## ZrPdPtIn (F-43m, No. 216)
DFT (r2SCAN) results
unit cell volume: 286.6 Å³
number of atoms in the cell: 16

## Nb2TiSiC4 (P3m1, No. 156)
DFT (PBEsol) results
unit cell volume (8 atoms): 101.5 Å³

## WRu2 (Fd-3m)
DFT (PBE) results
unit cell volume: 358.2 Å³
number of formula units Z: 8

## Cu3InSb2 (I4/mmm, No. 139)
DFT (PBEsol) results
unit cell volume: 228.5 Å³
number of atoms in the cell: 12
volume per atom: 19.04 Å³

## fcc La (Fm-3m, No. 225)
DFT (PBE) results
unit cell volume: 147.1 Å³
number of atoms in the cell: 4
volume per atom: 36.78 Å³

## Pb2ZrTiO6 (P4mm, No. 99)
DFT (PBE) results
unit cell volume: 142.3 Å³
number of atoms in the cell: 10

## Zn2SeTe (Cm)
DFT (PBEsol) results
unit cell volume: 201.0 Å³
number of formula units Z: 2
volume per atom: 25.13 Å³

## Sc6CoNiIn4 (I4/mmm)
DFT (r2SCAN) results
unit cell volume: 485.6 Å³
number of formula units Z: 2

## InAlPAs (P3m1)
DFT (PBE) results
unit cell volume: 99.50 Å³
number of formula units Z: 1

## Li2Ag4Se3 (P-3m1, No. 164)
DFT (LDA) results
unit cell volume (9 atoms): 162.9 Å³

## GeSi3O8 (Cmmm, No. 65)
MACE-MPA-0 (machine-learned potential) results
unit cell volume: 203.7 Å³
number of formula units Z: 2
volume per atom: 8.487 Å³

## NbCoCuAl (F-43m, No. 216)
PET-OMAD-S (machine-learned potential) results
unit cell volume: 211.2 Å³
number of atoms in the cell: 16

## Ca2Ge (Pnma)
SCAN results
unit cell volume (Z = 4): 330.0 Å³

## Cr2RuS5 (P-1, No. 2)
r²SCAN+rVV10 results
unit cell volume: 1281 Å³
number of atoms in the cell: 80

## HfZr3N4 (Cmmm, No. 65)
DFT (r2SCAN) results
unit cell volume: 190.9 Å³
number of formula units Z: 2

## Cs2RbKCd4P4 (C2/m, No. 12)
PET-OMat-S (machine-learned potential) results
unit cell volume: 766.1 Å³
number of formula units Z: 2